Computed values

When CdPt5P in No. 123 is calculated with PET-OMat-S (machine-learned potential), the formation energy is -0.35 eV/atom.
When GeRuSiO6 in No. 113 is calculated with r2SCAN meta-GGA, the formation energy is -1.94 eV/atom.
We ran HSE06 hybrid DFT on Al2In4PSb5 in No. 156 (remark: doubtful: it includes the strain energy of another functional's geometry) and found that its formation energy is -0.20 eV/atom.
When Al5TaTi2 in No. 47 is calculated with HSE06 hybrid DFT, the formation energy is -0.43 eV/atom.